First-principles data

GeS/PbI2 bilayer by r2SCAN+rVV10 → binding energy between the layers 12.3 meV/Å², d_int 3.48 Å, interlayer dipole step 0.102 eV